CoPtRu2Al4 (P4mm) was studied in PBEsol+DMFT, where its Sommerfeld coefficient γ equals 11.728 mJ/(mol K²).
orthorhombic LaCo2As2 (Fmmm) was studied in PBEsol+DMFT, where its Sommerfeld coefficient γ equals 42.195 mJ/(mol K²).
Within PBEsol+DMFT, cubic TiTaNbIr (F-43m) ((001)-plane biaxial strain: -1.5%) is found to have a Sommerfeld coefficient γ of 8.068 mJ/(mol K²).
Within PBEsol+DMFT, Pt4NiAu (P4/mmm) is found to have a Sommerfeld coefficient γ of 27.282 mJ/(mol K²).
RhNiSb (P4/nmm) was studied in PBEsol+DMFT, where its Sommerfeld coefficient γ equals 1.221 mJ/(mol K²).
Within PBEsol+DMFT, tetragonal Zr2Ti2PbAs (I4mm) (in the Zr2Ti2PbSb lattice) is found to have a Sommerfeld coefficient γ of 16.590 mJ/(mol K²).
tetragonal Co5AlCu (I4mm) was studied in PBEsol+DMFT, where its Sommerfeld coefficient γ equals 73.22 mJ/(mol K²).
monoclinic ZrVS4 (Cm) (in the ZrMoS4 lattice) was studied in PBEsol+DMFT, where its Sommerfeld coefficient γ equals 35.796 mJ/(mol K²).
WV2Si6 (C222) was studied in PBEsol+DMFT, where its Sommerfeld coefficient γ equals 12.438 mJ/(mol K²).
orthorhombic ZrMoGe (Pnma) was studied in PBEsol+DMFT, where its Sommerfeld coefficient γ equals 4.074 mJ/(mol K²).
Within PBEsol+DMFT, a (001) slab of RuInO4 (~8 Å thick, indexed on the ordered crystal's axes, outermost O replaced by Se) is found to have a Sommerfeld coefficient γ of 14.976 mJ/(mol K²).
Within PBEsol+DMFT, orthorhombic Co2PtNi (Amm2) ((100)-plane biaxial strain: -3%) is found to have a Sommerfeld coefficient γ of 63.44 mJ/(mol K²).